DFT results

r²SCAN gives Ga5Sb2 (space group R-3m) a majority-minus-minority spin polarisation of the current of 0.00 %, a smallest principal plasma frequency of 6.89 eV, a largest principal plasma frequency of 7.16 eV, a resistivity × mean free path (ρλ) of 10.8 10⁻¹⁶ Ω m², a resistivity–mean free path product along the most favorable axis of 10.3 10⁻¹⁶ Ω m² and a ρ_0λ along the worst transport axis of 12.2 10⁻¹⁶ Ω m².
r²SCAN predicts that Rb2Ta15O32 (space group R-3) has a majority-minus-minority spin polarisation of the current of -100 %, a smallest principal plasma frequency of 0.05 eV, a largest principal plasma frequency of 0.47 eV, a resistivity × mean free path (ρλ) of 269.4 10⁻¹⁶ Ω m², a resistivity–mean free path product along the most favorable axis of 182.5 10⁻¹⁶ Ω m² and a r.m.s. velocity on the Fermi surface of 0.66 10⁵ m/s.